{"compound": "amorphous Ge45Se36Te19", "method": "r2SCAN with HSE06's shift", "remark": "a learned potential made the glass", "n at 1550 nm": 3.616}
{"compound": "Pt3Mg2O8", "space_group": "#12", "system": "dysprosium on the platinum site, Wyck. 4h, x/a = 0, y/b = 0.25, z/c = 0.5", "method": "r2SCAN with HSE06 band edges", "remark": "further charges may be stable", "number of unpaired electrons outside 4f shells in charge state 0": 1, "number of unpaired electrons outside 4f shells in charge state -1": 0.00}